r2SCAN, harmonic, at constant volume run on Sc₃LiO₄ (Pm-3m) finished: r2SCAN harmonic phonon heat capacity at 298 K = 156.0 J/(mol K)
PBEsol+DMFT run on PtCo₂W (Cmcm) finished: electronic heat capacity coefficient = 5.488 mJ/(mol K²)
PBEsol+DMFT run on In₂NiTe₄ (C2) finished: electronic heat capacity coefficient = 24.787 mJ/(mol K²)
PBEsol+DMFT run on rutile NbO₂ (P4₂/mnm) finished: electronic heat capacity coefficient = 4.221 mJ/(mol K²)
r²SCAN run on Zr₅Mg₃ (Pmm2) finished: E_hull = 54 meV/atom, energy of cohesion = 4.16 eV atom⁻¹, density of states at the Fermi level = 0.77 per eV per atom, bare linear specific-heat coefficient γb = 14.56 mJ/(mol K²), crystallographic density Dx = 4.78 g/cm³
r²SCAN run on BiCoTi (F-43m) finished: min. optical phonon freq. at Γ (imag. as negative) = 205.1 cm^-1, coefficient of linear expansion at 300 K averaged over the three principal axes = 8.846 ppm/K, thermodynamic Grüneisen parameter γth at 300 K = 1.688, constant-pressure heat capacity (Cp) at 300 K = 70.53 J/(mol K), entropy at 298.15 K = 94.20 J/(mol K)
r2SCAN, harmonic, at constant volume run on OsTaP (Pnma) finished: r2SCAN harmonic phonon heat capacity at 298 K = 67.5 J/(mol K)
PBEsol+DMFT run on Co5Pt3Ge4 (Pm) finished: electronic heat capacity coefficient = 82.31 mJ/(mol K²)
r²SCAN run on NbTaS (P4/nmm) finished: E_hull = 9 meV/atom, energy of cohesion = 6.55 eV atom⁻¹, density of states at the Fermi level = 0.64 per eV per atom, bare linear specific-heat coefficient γb = 4.50 mJ/(mol K²), crystallographic density Dx = 9.79 g/cm³, formation energy per atom including spin-orbit coupling = -0.770 eV atom⁻¹
r²SCAN run on Fe₃MnTe₄ (Cm) finished: constant-volume heat capacity at 50 K = 80.8 J/(mol K), constant-volume heat capacity at 100 K = 144.0 J/(mol K), constant-volume heat capacity at 200 K = 182.4 J/(mol K), constant-volume heat capacity at 298 K = 191.2 J/(mol K), constant-volume heat capacity at 600 K = 197.6 J/(mol K), constant-volume heat capacity at 1000 K = 198.4 J/(mol K)
PBEsol+DMFT run on La2Co4Sb3As (Amm2) finished: electronic heat capacity coefficient = 83.81 mJ/(mol K²)
r²SCAN run on Ce2Ni5Zn2 (R-3m) finished: E_hull = 42 meV/atom, energy of cohesion = 4.12 eV atom⁻¹, density of states at the Fermi level = 1.07 per eV per atom, bare linear specific-heat coefficient γb = 22.68 mJ/(mol K²), crystallographic density Dx = 8.75 g/cm³